First-principles data

HSE06+D3(BJ) run on Hf2SnS2Se4 [P3m1] finished: unit cell volume (Z = 1) = 208.0 Å³, volume per atom = 23.11 Å³
MACE-MPA-0 (machine-learned potential) run on TiZr3O8 [Pmmm] finished: unit cell volume = 131.4 Å³, number of atoms in the cell = 12
DFT (PBEsol) run on osmium aluminum boride (OsAl2B2) [P4/mbm] finished: unit cell volume = 103.5 Å³, number of formula units Z = 2
DFT (PBEsol) run on strontium mononitride [C2/m] finished: unit cell volume = 331.8 Å³, number of atoms in the cell = 16, volume per atom = 20.74 Å³
DFT (PBEsol) run on Si4CGe3 [P-4m2] finished: unit cell volume = 143.9 Å³, number of formula units Z = 1
PET-MAD-S 1.6 (machine-learned potential) run on ZnCu5 intermetallic [P4/mmm] finished: unit cell volume (Z = 1) = 70.84 Å³
MACE-MPA-0 (machine-learned potential) run on CaLaInGa intermetallic [F-43m] finished: unit cell volume (16 atoms) = 440.7 Å³
DFT (PBEsol) run on tantalum(II) oxide [Pm-3m] finished: unit cell volume = 73.58 Å³, number of atoms in the cell = 6
r2SCAN+rVV10 run on barium actinium protactinium oxide (Ba2AcPaO6) [R-3] finished: unit cell volume (hexagonal axes, Z = 3) = 550.8 Å³
PET-OMat-S (machine-learned potential) run on AgAl4 intermetallic [R-3m] finished: unit cell volume (hexagonal axes) = 249.7 Å³, number of formula units Z = 3
MACE-MPA-0 (machine-learned potential) run on Nb6Mo [C2/m] finished: unit cell volume = 249.4 Å³, number of formula units Z = 2, volume per atom = 17.82 Å³
r2SCAN meta-GGA run on Ti3Cu4SiGe [P-62c] finished: unit cell volume = 248.0 Å³, number of formula units Z = 2
HSE06+D3(BJ) run on hafnium tin selenide (HfSn2Se6) [R-3] finished: unit cell volume (hexagonal axes, 27 atoms) = 667.3 Å³
r2SCAN+rVV10 run on LiMn2FeTe4 [I-42m] finished: unit cell volume (16 atoms) = 474.2 Å³
MACE-MPA-0 (machine-learned potential) run on CuRuCo4Ni4 intermetallic [P2/m] finished: unit cell volume (10 atoms) = 114.4 Å³
DFT (PBEsol) run on Al12P6As3BiSb2 [P1] finished: unit cell volume = 557.4 Å³, number of formula units Z = 1, volume per atom = 23.22 Å³